First-principles data

Crystal & Symmetry & Method & Resistivity × MFP, worst axis [×10⁻¹⁶ Ω m²] \\
\hline
tetragonal Ca$_2$Pt$_4$Ga$_3$As & P-4m2 & r2SCAN meta-GGA & 91.6 \\
Y2PtAuAl4 & Amm2 & r2SCAN meta-GGA & 50.7 \\
tetragonal La$_4$Ga$_2$O & I4/mmm & r2SCAN meta-GGA & 34.9 \\
orthorhombic Hf$_3$Se & Cmcm & r2SCAN meta-GGA & 30.4 \\